First-principles data

Y3AuCu2 in P4/mmm / r²SCAN / unit cell volume: 129.4 Å³ / number of formula units Z: 1 / volume per atom: 21.57 Å³
cinnabar-type CdTe in P3121 / PBEsol / unit-cell volume (6 atoms): 182.2 Å³